Calculated properties

Task: estimate the r²SCAN result for GaPtV6 (space group Amm2, #38).
Answer: net magnetization 0.01 μB/atom

Q: What does r²SCAN+rVV10 give for MgGeO3 (space group P21/m) (at 300 K)?
A: The cubic anharmonic force as a percentage of the harmonic force at classical thermal displacements is 15, the percentage contribution of four-phonon processes to the scattering of heat-carrying phonons is 6 and the coherences' conductivity κC as a percentage of total lattice thermal conductivity is 2.

Q: What does r²SCAN+rVV10 give for SnEuCs2Cl6 (space group Fm-3m, #225)?
A: The convex hull distance ΔE_hull is 48 meV per atom, the cohesive energy per atom is 3.67 eV/atom, the density is 3.60 g/cc and the E_form (SOC) is -2.141 eV/atom.

Task: estimate the r²SCAN result for the point defect Cu_i^0 in TlGeSbBr6 (space group P312, #149) (cell size N_atoms = 27).
Answer: total magnetic moment per cell 1 μ_B and maximum atom-resolved spin moment 0.135 μ_B